r2SCAN predicts that CaIrGa3 (I4mm) has a cell volume per atom of 19.2 Å³ per atom.
r2SCAN predicts that Ba2EuZn2 (I4/mmm) has a bulk modulus of 19 GPa.
r2SCAN predicts that Fe5Ge3 (C2/c) has a worst-axis resistivity scaling figure of merit ρ0 × λ of 19.5 ×10⁻¹⁶ Ω m² and a current spin polarization of 72 %.
r2SCAN+U predicts that Mn2Au2O5 (P21/m) has a maximum local magnetic moment of 2.70 Bohr magnetons, a magnetization of 0.00 T and a magnetic energy difference ΔE = E_other − EFM (lowest-energy other order) of -4 meV per magnetic atom.